Simulation summary

Ga1 Li1 S1 Te1 (space group Cc) was studied in r²SCAN, where its electron effective mass at 8° from the c axis equals 0.37 mₑ, its electron mass parallel to the b-axis equals 0.59 mₑ and its electron effective mass at 8° from the normal to the bc plane equals 1.1 mₑ.